Simulation summary

Within r²SCAN, LaHTe (space group P-6m2) is found to have a splitting of the top two valence bands of 0.06 eV. BaYTe2F (space group P4/mmm, #123) was studied in r2SCAN+rVV10, where its splitting of the top two valence bands equals 0.44 eV. Within r2SCAN+rVV10, Rb2Na2TeS (space group P4mm, #99) is found to have a splitting of the top two valence bands of 0.00 eV. C24H44N2O4 (space group P-1, #2) was studied in r2SCAN+rVV10, where its splitting of the top two valence bands equals 0.02 eV. Rb4InI5 (space group I4, #79) was studied in r2SCAN+rVV10, where its splitting of the top two valence bands equals 1.22 eV. Within r2SCAN+rVV10, SrSb2S4 (space group Cc, #9) is found to have a splitting of the top two valence bands of 0.09 eV. Within r²SCAN, Ba3Lu2MoO9 (space group P-3m1, #164) is found to have a splitting of the top two valence bands of 0.00 eV. Within r²SCAN, thallium oxyfluoride (TlOF) (space group Pnma, #62) is found to have a splitting of the top two valence bands of 0.00 eV. Within r2SCAN+rVV10, Sr2HfTe4 (space group Pbam) is found to have a splitting of the top two valence bands of 0.29 eV. Li3SmY2S6 (space group C2/m) was studied in r²SCAN, where its splitting of the top two valence bands equals 0.09 eV. TbYO2Te (space group P21/m, #11) was studied in r²SCAN, where its splitting of the top two valence bands equals 0.22 eV. Within r2SCAN+rVV10, C20H8S2 (space group P21/c) is found to have a splitting of the top two valence bands of 0.00 eV.